RbMgSbBr6 (P312, No. 149); DD-r²SCANH; calculated E_g (direct): 4.969 eV
AgMnPdO4 (Imma, No. 74); r²SCAN+U; largest sphere-integrated spin magnetic moment: 3.44 μ_B; mean spin splitting ⟨ΔE_s⟩ of the filled bands (topmost 1 eV): 0.053 eV; average spin splitting in the lowest 1 eV of unoccupied states: 0.050 eV; ΔE (lowest non-altermagnetic order minus lowest altermagnetic order): 1.4 meV per magnetic atom
La2GeO4Se (Pbcm, No. 57); r²SCAN; energy above hull (E_hull): 0.0 meV/atom; cohesive energy of the solid: 6.07 eV atom⁻¹; ρ: 6.06 g/cm3
aluminum diboride (P6/mmm, No. 191), +2% [1-100] uniaxial strain; r²SCAN; N(E) within ~0.2 eV of E_F: 0.116 states/eV per atom; elastic strain energy: 6.026 meV/atom; axial stress under uniaxial loading (tensile positive): 11.11 GPa
RbAgPuBr6 (P-31c, No. 163); r²SCAN+rVV10; volume per atom: 36.9 A^3/atom
MgYAu2 (P4/mmm); PBEsol; calculated band-gap energy: 0.00 eV
ordered Mo1.5W0.5N (Pmm2, No. 25), +2% [001] uniaxial strain; MN15-L; N(E) within ~0.2 eV of E_F: 0.361 states/eV per atom
Zr3Ru2Au (P4/mmm); r²SCAN; Zr-4d N(E_F) per eV per Zr atom: 0.70; Ru-4d N(E_F) per eV per Ru atom: 0.32; Au-5d N(E_F) per eV per Au atom: 0.13
W4Cr3 (R-3m, No. 166); SevenNet-0 (machine-learned potential); volume per atom: 14.5 A^3/atom
Mg4In2Ga (Immm); r²SCAN; interband imaginary permittivity ε″ at 3 eV: 8.2; interband imaginary permittivity ε″ at 5 eV: 1.2
YAu4Zn (C2/m, No. 12); r²SCAN; optical reflectivity R at 450 nm: 50 %; optical reflectivity R at 550 nm: 64 %; optical reflectivity R at 633 nm: 70 %; optical reflectivity R at 650 nm: 71 %
VAu (P4/mmm, No. 123); TM; N(E) within ~0.4 eV of E_F: 1.030 states/eV per atom; largest single-site spin moment (m_max): 1.450 μ_B
CuGaCl4 (P-42c); r²SCAN; energy above hull (E_hull): 0.0 meV/atom; cohesive energy of the solid: 3.10 eV atom⁻¹; ρ: 3.05 g/cm3
diamond cubic silicon (Fd-3m, No. 227), substitutional nitrogen; r²SCAN with HSE06 band edges (remark: further charges may be stable); number of unpaired electrons (q = 0): 1; number of unpaired electrons (q = -1): 0.00
Cu1.917Ag1.083AsS4 (Pmn21, No. 31), random alloy; HSE06; band gap from the valence band maximum to the conduction band edge near k = (0, 0, 0.34): 1.26 eV; bandgap to the lowest conduction state at the zone-edge wave vector (0, 0, 0.5): 1.33 eV; band gap from the valence band maximum to the conduction band edge near k = (0, 0.5, 0.25): 1.45 eV
Y5Ir2Au (I4/mcm, No. 140); r²SCAN; stiffness coefficient c11: 107 GPa; stiffness coefficient c12: 68.9 GPa; stiffness coefficient c13: 62.8 GPa; stiffness coefficient c33: 89.6 GPa; stiffness coefficient c44: 21.8 GPa; stiffness coefficient c66: 29.9 GPa
CsRbNb2N4 (F-43m); HSEsol (remark: doubtful); reciprocal of the direction-averaged inverse hole effective mass: 0.474 m_0
Hf2TiIn3 (Cmmm, No. 65); r²SCAN; net magnetization: 0.00 μ_B/atom
K3PaU3S8 (R-3m); HSE06; calculated smallest valence-to-conduction band separation at the same k-point: 0.32 eV
La2NiN (Cmcm); r²SCAN; average imaginary part of the interband relative permittivity (800–2500 nm): 21
LaCe2Fe3Ge9 (Fmm2, No. 42), biaxial ε_∥ = +1.5%, (001) plane; r²SCAN+rVV10; N(E) within ~0.4 eV of E_F: 1.196 states/eV per atom
ordered AgTe0.5S1.5 (Cc, No. 9); HSE06; calculated band-gap energy: 2.27 eV
Ni2ZrTe3 (P21/m, No. 11); r²SCAN+rVV10; incompressibility: 32 GPa
tetragonal RuO2(100) on top of tetragonal ZnF2(100), coincidence cell 4; r²SCAN+rVV10 (remark: this method failed a lab check: work of separation); work of interfacial separation: 2.26 J m⁻²